Ti3MoIr (Cmcm) was studied in r2SCAN (remark: metallic, and in good metals electrons carry most of the heat), where its bulk over shear modulus equals 2.06, its longitudinal sound speed equals 5.67 km/s, its transverse sound speed equals 3.08 km/s, its mean sound speed equals 3.43 km/s, its Debye temperature equals 409 K and its minimum lattice thermal conductivity equals 1.1 W/(m K).
Ag2PdF4 (I4/mmm) was studied in r2SCAN, where its bulk over shear modulus equals 6.93, its longitudinal sound speed equals 3.02 km/s, its transverse sound speed equals 1.05 km/s, its mean sound speed equals 1.20 km/s, its Debye temperature equals 144 K and its minimum lattice thermal conductivity equals 0.47 W/(m K).
Within r2SCAN+U, rhombohedral double perovskite lanthanum nickel manganese oxide is found to have a bulk over shear modulus of 2.63, a longitudinal sound speed of 6.22 km/s, a transverse sound speed of 3.12 km/s, a mean sound speed of 3.50 km/s, a Debye temperature of 460 K and a minimum lattice thermal conductivity of 1.4 W/(m K).
Within r2SCAN, La9In2Sn (P4/mmm) (remark: metallic, and in good metals electrons carry most of the heat) is found to have a bulk over shear modulus of 1.60, a longitudinal sound speed of 3.20 km/s, a transverse sound speed of 1.87 km/s, a mean sound speed of 2.07 km/s, a Debye temperature of 193 K and a minimum lattice thermal conductivity of 0.38 W/(m K).
Sr3AlP3 (Cmce) was studied in r2SCAN+rVV10, where its bulk over shear modulus equals 1.83, its longitudinal sound speed equals 5.19 km/s, its transverse sound speed equals 2.91 km/s, its mean sound speed equals 3.24 km/s, its Debye temperature equals 324 K and its minimum lattice thermal conductivity equals 0.69 W/(m K).
Within r2SCAN, Y2Ag5Zn5 (Pmmm) (remark: metallic, and in good metals electrons carry most of the heat) is found to have a bulk over shear modulus of 2.44, a longitudinal sound speed of 4.30 km/s, a transverse sound speed of 2.21 km/s, a mean sound speed of 2.48 km/s, a Debye temperature of 280 K and a minimum lattice thermal conductivity of 0.70 W/(m K).
Within r2SCAN+rVV10, C8H12MgN2O8 (P21/c) is found to have a bulk over shear modulus of 1.82, a longitudinal sound speed of 5.56 km/s, a transverse sound speed of 3.13 km/s, a mean sound speed of 3.48 km/s, a Debye temperature of 517 K and a minimum lattice thermal conductivity of 1.6 W/(m K).
Within r2SCAN, TiCrMnIr (F-43m) (remark: metallic, and in good metals electrons carry most of the heat) is found to have a bulk over shear modulus of 1.65, a longitudinal sound speed of 5.48 km/s, a transverse sound speed of 3.17 km/s, a mean sound speed of 3.52 km/s, a Debye temperature of 432 K and a minimum lattice thermal conductivity of 1.1 W/(m K).
Hf4Ga3 (P6/mmm) was studied in r2SCAN (remark: metallic, and in good metals electrons carry most of the heat), where its bulk over shear modulus equals 1.27, its longitudinal sound speed equals 4.67 km/s, its transverse sound speed equals 2.89 km/s, its mean sound speed equals 3.19 km/s, its Debye temperature equals 359 K and its minimum lattice thermal conductivity equals 0.83 W/(m K).
Sr2Cu3AgAs4 (P-4m2) was studied in r2SCAN (remark: metallic, and in good metals electrons carry most of the heat), where its bulk over shear modulus equals 2.51, its longitudinal sound speed equals 4.29 km/s, its transverse sound speed equals 2.19 km/s, its mean sound speed equals 2.45 km/s, its Debye temperature equals 271 K and its minimum lattice thermal conductivity equals 0.67 W/(m K).
La5Sn3As (P63/mcm) was studied in r2SCAN (remark: metallic, and in good metals electrons carry most of the heat), where its bulk over shear modulus equals 1.83, its longitudinal sound speed equals 3.79 km/s, its transverse sound speed equals 2.13 km/s, its mean sound speed equals 2.37 km/s, its Debye temperature equals 221 K and its minimum lattice thermal conductivity equals 0.44 W/(m K).
Within r2SCAN+rVV10, ordered Zr0.5Ti0.5S2 (P-3m1) is found to have a bulk over shear modulus of 1.42, a longitudinal sound speed of 4.66 km/s, a transverse sound speed of 2.80 km/s, a mean sound speed of 3.10 km/s, a Debye temperature of 334 K and a minimum lattice thermal conductivity of 0.75 W/(m K).
Within r2SCAN+rVV10, YBi2Cu2O4Te2 (I4/mmm) (remark: metallic, and in good metals electrons carry most of the heat) is found to have a bulk over shear modulus of 1.82, a longitudinal sound speed of 3.95 km/s, a transverse sound speed of 2.23 km/s, a mean sound speed of 2.48 km/s, a Debye temperature of 281 K and a minimum lattice thermal conductivity of 0.68 W/(m K).
Ba4Y2Cu6NiO15 (Cm) was studied in r2SCAN+U (remark: metallic, and in good metals electrons carry most of the heat), where its bulk over shear modulus equals 2.20, its longitudinal sound speed equals 5.65 km/s, its transverse sound speed equals 3.01 km/s, its mean sound speed equals 3.36 km/s, its Debye temperature equals 422 K and its minimum lattice thermal conductivity equals 1.2 W/(m K).
Within r2SCAN, DyTl (Pm-3m) (remark: metallic, and in good metals electrons carry most of the heat) is found to have a bulk over shear modulus of 3.15, a longitudinal sound speed of 2.78 km/s, a transverse sound speed of 1.31 km/s, a mean sound speed of 1.48 km/s, a Debye temperature of 147 K and a minimum lattice thermal conductivity of 0.34 W/(m K).
Within r2SCAN, V2Co9Ga (P4/mmm) (remark: metallic, and in good metals electrons carry most of the heat) is found to have a bulk over shear modulus of 2.43, a longitudinal sound speed of 6.03 km/s, a transverse sound speed of 3.11 km/s, a mean sound speed of 3.48 km/s, a Debye temperature of 465 K and a minimum lattice thermal conductivity of 1.4 W/(m K).